1. Lu3HfN4 (#65): DFT (r2SCAN) magnetic moment per atom 0.00 μB/atom
2. Nd2FeCrO6 (P4/mmm): r2SCAN+rVV10 magnetic moment per atom 1.36 μB/atom
3. FeRh4Zn2Ge (P4/mmm): DFT (r2SCAN) magnetic moment per atom 0.57 μB/atom
4. MoIn3Al8Sb12 (P1): r2SCAN+rVV10 (remark: the magnetic order is undecided) magnetic moment per atom 0.12 μB/atom
5. Sc6AuIn3 (P21/m): DFT (r2SCAN) magnetic moment per atom 0.00 μB/atom
6. La2Co3PdAs4 (#115): DFT (r2SCAN) magnetic moment per atom 0.00 μB/atom
7. BaSrAg2In2 (#164): DFT (r2SCAN) magnetic moment per atom 0.00 μB/atom
8. FeRe2O8 (#12): r2SCAN+U+rVV10 magnetic moment per atom 0.36 μB/atom
9. Cu3NiPd2O6 (#53): DFT (r2SCAN) magnetic moment per atom 0.00 μB/atom
10. NaPu4Cl10 (I4/m): r2SCAN+U magnetic moment per atom 1.53 μB/atom
11. K2Np2PuSe6 (C2/m): r2SCAN+rVV10 magnetic moment per atom 1.09 μB/atom
12. Zn2GeSiP4 (#82): r2SCANh magnetic moment per atom 0.00 μB/atom
13. CdVI4 (#12): r2SCAN+U+rVV10 magnetic moment per atom 0.00 μB/atom
14. TiWMoCo5 (#38): DFT (PBEsol) magnetic moment per atom 0.07 μB/atom
15. Co2P2O7 (C2/m), spins parallel: DFT-LDA magnetic moment per atom 0.55 μB/atom
16. KScF4 (#63): DFT (r2SCAN) magnetic moment per atom 0.00 μB/atom
17. LiMoO2 (#227): r2SCAN+U magnetic moment per atom 0.00 μB/atom
18. Mo3CrSi8 (#123): DFT (r2SCAN) magnetic moment per atom 0.00 μB/atom
19. Na2B4O7 (I41cd): DFT (r2SCAN) magnetic moment per atom 0.00 μB/atom
20. CsNdSe2 (R-3m), on the lattice of CsNdS2: DFT (PBEsol) magnetic moment per atom 0.75 μB/atom
21. Zr2TaTc4C3 (#139): DFT (r2SCAN) (remark: the magnetic order is undecided) magnetic moment per atom 0.04 μB/atom
22. MnCuGaAl (#47): DFT (r2SCAN) magnetic moment per atom 0.74 μB/atom
23. Mg2MnTa2O8 (C2/c): r2SCAN+U magnetic moment per atom 0.00 μB/atom
24. Ni8Cu3 (100) surface (#12), film thickness 11.3 Å: hybrid DFT (HSE06) magnetic moment per atom 0.63 μB/atom